First-principles data

compound, space group, theory, remark, result
Ba3 Ir1 Mg1 O6, R-3c, r2SCAN meta-GGA, "may be too low, without LO-TO splitting", highest phonon frequency 624 cm-1
BaCaAl4O8, Imm2, r2SCAN meta-GGA, -, highest phonon frequency 953 cm-1; highest longitudinal phonon frequency at gamma 953 cm-1; mean phonon frequency 430 cm-1; Debye temperature of the mean phonon frequency 826 K; widest phonon gap 0 cm-1; zero point energy 80.0 meV/atom